hybrid DFT (HSE06) gives Li_Sr in AgFSSr (#129) (remark: The perfect crystal gains by a distortion that a defect or a carrier set off in another calculation, so it is probably unstable at 0 K, and these numbers are for the undistorted form) a transition level above valence band (0/-1) of 0.05 eV and a transition level below conduction band (0/-1) of 2.27 eV.